AgBiSe2 (space group P3m1, trigonal) by r2SCAN+rVV10 => density 7.24 g/cm³, cohesive energy 3.08 eV/atom; vs experimental value: AgBiSe2 (P-3m1): density = 7.95 g/cm³ (300 K, X-ray density)
Ca2Pd2CuGe3 (space group Amm2, orthorhombic) by DFT-r2SCAN => density 6.16 g/cm³, energy above competing phases 39 meV/atom, cohesive energy 4.13 eV/atom, states at Fermi level 0.49 per eV per atom
Na3MgNbO5 (space group C2/c, monoclinic) by DFT-r2SCAN => density 3.92 g/cm³, energy above competing phases 27 meV/atom, cohesive energy 5.08 eV/atom
KTlI2 (space group Cm, monoclinic) by DFT-r2SCAN => density 4.29 g/cm³, cohesive energy 2.56 eV/atom